Computed values

When ZnIn4P4S in #160 is calculated with r2SCAN+rVV10 shifted to the HSE06 gap, the long-wavelength limit of the optical refractive index n∞ is 2.88, the ion-clamped dielectric constant is 8.31, the real part of the complex refractive index at 589 nm is 3.21, the birefringence Δn at long wavelengths is 0.009, the birefringence (λ = 589 nm) is 0.067 and the direct absorption onset at α = 1 μm⁻¹ is 1.51 eV.

When the scandium indium nitride Sc4In3N7 in #166 is calculated with PET-OMat-S (machine-learned potential), the arithmetic mean of the Voigt and Reuss shear moduli is 116.3 GPa, the Hill-averaged Young's modulus is 286.9 GPa, the elastic tensor component C11 is 354.0 GPa, the elastic tensor component C12 is 100.1 GPa, the elastic tensor component C13 is 86.22 GPa and the elastic tensor component C33 is 361.2 GPa.

We ran r2SCAN + spin-orbit coupling on intermetallic Nb6CrGa in #200 and found that its orbital contribution to the Nb magnetic moment with spins oriented along the a axis is -0.008 Bohr magnetons and its orbital contribution to the Cr magnetic moment with spins oriented along the a axis is -0.039 Bohr magnetons.

When La6Ge2AsTe3 in #12 is calculated with r2SCAN+rVV10, the G is 35.8 GPa, the modulus of elasticity in tension is 89.8 GPa, the Poisson's ratio is 0.25, the calculated density is 6.18 g cm⁻³, the inverse volume compressibility is 61.1 GPa and the A^U is 1.3.

When intermetallic V3Zn2 in #139 is calculated with r2SCAN meta-GGA, the calculated density is 6.71 g cm⁻³, the energy relative to the most stable decomposition products is 40 meV/atom, the atomisation energy per atom is 3.44 eV per atom and the density of states at the Fermi level is 0.39 per eV per atom.

We ran r2SCAN+U on the manganese tin vanadium fluoride MnSnVF6 in #163 and found that its enthalpy of formation is -2.72 eV per atom.

When Zn3BN3 in #160 is calculated with r2SCAN meta-GGA, the calculated density is 5.74 g cm⁻³, the energy relative to the most stable decomposition products is 136 meV/atom and the atomisation energy per atom is 3.85 eV per atom.

When CaB2Se6 in #64 is calculated with r2SCAN+rVV10, the 44 component of the elastic stiffness tensor in Voigt notation is 8.4 GPa, the 55 component of the elastic stiffness tensor in Voigt notation is 8.5 GPa and the 66 component of the elastic stiffness tensor in Voigt notation is 30.2 GPa.